We ran SevenNet-l3i5 (machine-learned potential) on BaSr2Ti3O9 (P-3m1) and found that its conventional cell volume is 188.4 Å³ and its number of formula units Z is 1.